Compound  Symmetry  Functional  Result
Cu$_2$Hf  P6/mmm  r²SCAN+SOC  conventional cell volume 44.36 Å³; number of atoms in the cell 3; volume per atom 14.79 Å³
Cu$_2$CoMo  Amm2  DFT (PBE)  conventional cell volume (16 atoms) 201.9 Å³
SnPbSe$_2$  P4/nmm  DFT (PBEsol)  conventional cell volume (8 atoms) 218.2 Å³; volume per atom 27.27 Å³
Pt5Se4  P21/c  BLYP  conventional cell volume 369.7 Å³; number of atoms in the cell 18; volume per atom 20.54 Å³
AlB$_4$N$_4$P  R3m  MACE-MPA-0 (machine-learned potential)  conventional cell volume (hexagonal axes, Z = 3) 238.3 Å³
AuNiIr$_4$  P4/mmm  GAM  conventional cell volume (Z = 1) 86.74 Å³
TaMg$_2$S$_3$  P$\bar{3}$m1  r2SCAN meta-GGA  conventional cell volume 99.39 Å³; number of formula units Z 1; volume per atom 16.56 Å³
CdPrCsSe$_3$  Cmcm  MACE-MPA-0 (machine-learned potential)  conventional cell volume (Z = 4) 829.6 Å³